lead beryllium zinc selenide PbBe₂ZnSe₄ (Pm) | r2SCAN | volume of the conventional unit cell: 179.7 Å³ | number of atoms in the cell: 8
Sc-Au-Ga compound Sc₃Au₂Ga (P4/mmm) | LDA | volume of the unit cell: 107.6 Å³ | number of atoms in the cell: 6